When rhombohedral C₆H₁₈Cr₂N₁₂ in R3̄, no. 148 (uniaxial strain ε = +1.6% along [11̄00]) is calculated with vdW-DF-C09, the largest local spin magnetic moment μ_spin is 2.853 Bohr magnetons.
When triclinic V₂AgO₆ in P1̄, no. 2 is calculated with PBEsol+SOC, the largest local spin magnetic moment μ_spin is 0.412 Bohr magnetons and the largest orbital moment magnitude on any atom is 0.045 Bohr magnetons.
We ran DFT-LDA on monoclinic CrAsSe₄ in C2/m, no. 12 (up-up-down magnetic order) and found that its largest local spin magnetic moment μ_spin is 2.098 Bohr magnetons and its total energy with respect to the solution started from parallel spins is 86.98 meV per Cr atom.
When TiCo in Pm-3m (-3.6% uniaxial strain along [111], other dimensions held) is calculated with HSE (remark: doubtful), the largest local spin magnetic moment μ_spin is 1.531 Bohr magnetons.